crystal & space group & functional & result \\
\hline
yavapaiite-type BaGeP$_2$O$_8$ & - & vdW-DF-cx & volume of the unit cell 305.9 Å³; number of atoms in the cell 24 \\
Ba$_2$RhTaO$_6$ & Fm$\bar{3}$m, no. 225 & PBE0-1/3 & volume of the unit cell (40 atoms) 522.3 Å³ \\
ScZr$_2$NbFe$_8$ & P3m1, no. 156 & r2SCAN+rVV10 & volume of the unit cell 172.8 Å³; number of formula units Z 1 \\
IrCuAl$_4$ & I422, no. 97 & r²SCAN & volume of the unit cell 180.0 Å³; number of formula units Z 2 \\
CeHSe & I41md & r²SCAN & volume of the unit cell (12 atoms) 230.2 Å³ \\
Rb$_2$TiVF$_6$ & C2/m, no. 12 & HSE06 & volume of the unit cell 357.2 Å³; number of atoms in the cell 20 \\
In$_2$Au$_3$P$_5$ & R3m, no. 160 & HISS & volume of the unit cell (hexagonal axes, 30 atoms) 675.2 Å³ \\
K$_2$SnTe$_5$ & I4/mcm, no. 140 & r2SCAN+rVV10 & volume of the unit cell 1101 Å³; number of formula units Z 4; volume per atom 34.42 Å³ \\
TaMo$_3$N$_4$ & P$\bar{3}$m1, no. 164 & PBE & volume of the unit cell 82.38 Å³; number of atoms in the cell 8 \\
Ca$_2$CuGe$_2$ & C2/m, no. 12 & r²SCAN & volume of the unit cell (20 atoms) 424.0 Å³ \\
Nb$_3$VMo$_4$ & Pmmm, no. 47 & r²SCAN & volume of the unit cell (8 atoms) 128.8 Å³; volume per atom 16.10 Å³ \\
FeCr$_2$Se$_4$ & C2/m, no. 12 & MACE-MPA-0 (machine-learned potential) & volume of the unit cell 268.4 Å³; number of formula units Z 2 \\
TaRhIrCo & Pmmm, no. 47 & PBE & volume of the unit cell 56.12 Å³; number of atoms in the cell 4 \\
Cu$_2$CaSnSe$_3$S & Cm, no. 8 & r²SCAN & volume of the unit cell (Z = 2) 396.7 Å³ \\
Te & P3121 & r²SCAN & volume of the unit cell 107.1 Å³; number of atoms in the cell 3 \\
B4C & Cm & vdW-DF3-opt2 & volume of the unit cell 216.3 Å³; number of atoms in the cell 30; volume per atom 7.210 Å³ \\